Simulation summary

According to r2SCAN, Th₂Mn₂I (space group Cmcm) has a volume of the unit cell of 545.4 Å³ and a number of atoms in the cell of 20.
According to r2SCAN, Mn₂TiGe (space group Fm-3m) has a cell volume (16 atoms) of 224.2 Å³.